DFT results

r²SCAN predicts that cubic SrCaPd<sub>2</sub> [Fm-3m, no. 225] has an E above hull of 70 meV per atom, a cohesive energy E<sub>c</sub> of 3.59 eV atom⁻¹, a DOS at E<sub>F</sub> of 0.34 per eV per atom, a bare linear specific-heat coefficient γ<sub>b</sub> of 3.20 mJ/(mol K²) and a density of 6.01 g/cc.

r²SCAN predicts that Rh2FeSi [I4/mmm] has an E above hull of 51 meV per atom, a cohesive energy E<sub>c</sub> of 5.61 eV atom⁻¹, a DOS at E<sub>F</sub> of 0.27 per eV per atom, a bare linear specific-heat coefficient γ<sub>b</sub> of 2.56 mJ/(mol K²) and a density of 9.32 g/cc.